crystal & symmetry & functional & nearest neighbours (Cu–Ag) [Å] & nearest neighbours (Ag–Ag) [Å] & nearest neighbours (Sr–Ag) [Å] & nearest neighbours (Sr–Cu) [Å] \\
\hline
Ag3CuSr3 & C2/m & DFT-r2SCAN & 2.60 & 2.78 & 3.20 & 3.25 \\